crystal; symmetry; case; method; remark; result
monoclinic HfO2; -; nitrogen-tantalum pair (N_O–Ta_Hf); HSE; -; "total magnetisation (charge state +3) 1 μ_B; total magnetisation (charge state 0) 0 μ_B; total magnetisation (charge state -1) 1 μ_B; total magnetisation (charge state -2) 2 μ_B"
diamond cubic Si; Fd-3m, no. 227; arsenic-nitrogen pair (As_Si–N_i); HSE; -; "total magnetisation (charge state +2) 0 μ_B; total magnetisation (charge state 0) 0 μ_B"
hexagonal La2O3; -; carbon-on-oxygen substitution; HSE; the host may rearrange around C_O(+2); total magnetisation (charge state +2) 2 μ_B